{"compound": "tetragonal ScZrFeNi", "space_group": "P4mm", "method": "r2SCAN + SOC", "orbital moments (spins along c, Sc) [μB]": -0.003, "orbital moments (spins along a, Sc) [μB]": -0.004}
{"compound": "orthorhombic AgMnSnSe4", "space_group": "Imma", "method": "r2SCAN + SOC", "orbital moments (spins along c, Ag) [μB]": 0.004, "orbital moments (spins along a, Ag) [μB]": 0.003}